Computed values

| Compound | Space group | Case | Method | Result |
|---|---|---|---|---|
| rhombohedral Ga$_{7}$S$_{10}$ | R32 | at 300 kelvin | r2SCAN | a-axis lattice thermal conductivity 4.1 W/m-K; κ$_{L}$ along b 4.1 W/m-K; κ$_{ph}$ ∥ c 6.8 W/m-K |
| K2PmTbSe4 | P2/m | - | r2SCAN+rVV10 | effective mass of holes in the a direction 0.53 m_e; m$_{h}$* along b 0.53 m_e; hole effective mass perpendicular to the ab plane 2.8 m_e |
| BiIn3S6 | P21/m | - | r2SCAN+rVV10 | hole effective mass at 5 degrees from the direction perpendicular to the ab plane 1.6 m_e; m$_{h}$* along b 2.5 m_e; m$_{h}$* (5° from a) 2.6 m_e |
| monoclinic Pb$_{2}$Ti$_{3}$O$_{8}$ | C2/m | - | r2SCAN+rVV10 | electric field gradient (EFG) V$_{zz}$ at lead nuclei -17.5 ×10²¹ V/m²; electric field gradient asymmetry η at the lead nucleus 0.42 |